Q: What does PBE+rVV10L give for intermetallic Fe₂IrNi₅ [I4/mmm] (remark: another spin order may be lower)?
A: The net magnetic moment per f.u. is 9.58 μB.

Task: estimate the r2SCAN+rVV10 result for barium calcium beryllium nitride (BaCaBe₄N₄) [Cccm].
Answer: net moment per formula unit 0.00 μB

Q: What does r²SCAN give for Mn5Ge [Cmmm] (remark: the magnetic order is undecided)?
A: The magnetic moment per formula unit is 0.00 μB.

Q: What does r2SCAN+rVV10 give for Ca3Zr2O7 [Cmcm]?
A: The total spin moment is 0.00 μB per formula unit.

Q: What does r2SCAN+rVV10 give for KVSe2 [Immm]?
A: The magnetic moment per formula unit is 0.00 μB.

Task: estimate the r²SCAN result for Ti47ReGe48 [Pm].
Answer: total magnetic moment 0.00 μB/formula unit

Task: estimate the r2SCAN+U result for CuPdPt2O7 [Cmmm].
Answer: net magnetic moment per f.u. 0.00 μB

Task: estimate the GGA-PBE result for L12 Ni3Sn [Pm-3m].
Answer: total magnetic moment per formula unit 0.00 μB

Task: estimate the GGA-PBEsol result for potassium titanium zirconium oxide (KTiZr₂O₆) [Amm2] (remark: another spin order may be lower).
Answer: net moment per formula unit 1.0 μB

Q: What does r²SCAN give for SmPdGa3 [I-4m2] (remark: other calculations of this phase find no net moment)?
A: The magnetic moment is 5.86 μB/formula unit.

Task: estimate the r²SCAN result for calcium manganese fluoride (CaMnF₆) [C2/m] (remark: other calculations of this phase find no net moment).
Answer: magnetic moment per formula unit 3.00 μB

Task: estimate the r2SCAN+rVV10 result for strontium dibromide [Pnma].
Answer: magnetic moment 0.00 μB per formula unit